| formula | symmetry | method | result |
|---|---|---|---|
| cubic Sr2NiWO6 | Fm-3m | PET-OMat-S (machine-learned potential) | unit cell volume 512.9 Å³; number of formula units Z 4 |
| wurtzite BAs | P63mc | DFT (r2SCAN) | unit cell volume 54.78 Å³; number of atoms in the cell 4 |
| NbSn2PtS8 | P2/m, No. 10 | r²SCAN+rVV10 | unit cell volume (Z = 1) 257.4 Å³; volume per atom 21.45 Å³ |
| BaSr2WO6 | P21/c, No. 14 | DFT (r2SCAN) | unit cell volume (Z = 2) 314.0 Å³ |
| In2AsP | P3m1, No. 156 | DFT (LDA) | unit cell volume 104.9 Å³; number of formula units Z 1; volume per atom 26.23 Å³ |
| tricopper arsenide | Pm-3m, No. 221 | BLYP | unit cell volume (Z = 1) 100.6 Å³; volume per atom 25.14 Å³ |
| La2FeScO6 | P4/mmm, No. 123 | MACE-MPA-0 (machine-learned potential) | unit cell volume 128.4 Å³; number of formula units Z 1; volume per atom 12.84 Å³ |
| Nb2V3Ir | R-3m, No. 166 | DFT (r2SCAN) | unit cell volume (hexagonal axes, 18 atoms) 274.0 Å³ |